Calculated properties

DFT-r2SCAN gives Ti2Co4ZnAl in P4/mmm a near-Fermi-level density of states (DOS, window half-width ≈ 0.2 eV) of 0.505 states/eV per atom.
DFT-r2SCAN predicts that La₃AuN₃ in P4/mmm has a near-Fermi-level density of states (DOS, window half-width ≈ 0.2 eV) of 0.249 states/eV per atom.
DFT (LDA) gives Ta₅Cu in C2/m a near-Fermi-level density of states (DOS, window half-width ≈ 0.2 eV) of 0.830 states/eV per atom.
DFT-PBEsol gives Fe₃Ni₅ in P4/mmm (at 6 GPa) a near-Fermi-level density of states (DOS, window half-width ≈ 0.2 eV) of 0.791 states/eV per atom, a spin polarization P close to the Fermi level of -38.10 % and a largest local magnetic moment (spin contribution) of 2.465 Bohr magnetons.